Simulation summary

La4Si2O7S3 (I41/amd) | r²SCAN | highest polar longitudinal frequency 1020 cm-1